Calculated properties

With optB88-vdW, we obtain for Zn<sub>2</sub>GaAl (C2/m) a mean density of states in a window of roughly ±0.4 eV centred on E<sub>F</sub> of 0.315 states/eV per atom.
Calculations on antifluorite dilithium telluride (Fm-3m) (biaxially strained by -1.5% in the (001) plane) with LC-ωPBE yield a calculated VBM–CBM gap of 7.2 eV.